1. CaZnGe2N4 (No. 82): DFT (r2SCAN) vibrational entropy (50 K) 8.8 J/(mol K), vibrational entropy (100 K) 35.2 J/(mol K), vibrational entropy (200 K) 94.4 J/(mol K), vibrational entropy (298 K) 145.6 J/(mol K), vibrational entropy (600 K) 261.6 J/(mol K), vibrational entropy (1000 K) 358.4 J/(mol K)
2. SrMgH4 (strontium magnesium hydride) (No. 36): DFT (r2SCAN) isochoric heat capacity (50 K) 15.6 J/(mol K), isochoric heat capacity (100 K) 33.0 J/(mol K), isochoric heat capacity (200 K) 55.2 J/(mol K), isochoric heat capacity (298 K) 75.6 J/(mol K), isochoric heat capacity (600 K) 116.4 J/(mol K), isochoric heat capacity (1000 K) 135.0 J/(mol K)
3. RuZnP (ruthenium zinc phosphide) (No. 62): DFT (r2SCAN) energy above hull 57 meV/atom, cohesive energy 4.12 eV/atom, states at Fermi level 0.31 per eV per atom, unenhanced Sommerfeld coefficient 2.19 mJ/(mol K²), density 7.80 g/cm³
4. HfTi3N4 (hafnium titanium nitride) (No. 221): PBEsol+DMFT electronic heat capacity coefficient γ 9.904 mJ/(mol K²)